DFT results

Compound	Space group	Method	Cell volume V (Z = 4) [Å³]
AgRh₂La₄	Cc, No. 9	r2SCAN	767.8